Calculated properties

| compound | space group | functional | calculated band gap [eV] |
|---|---|---|---|
| PtGaIrSiS2 | P21 | HSE06 hybrid DFT | 1.63 |
| C24H46Cl2P2Pd | P-1 | HSE06 hybrid DFT | 4.17 |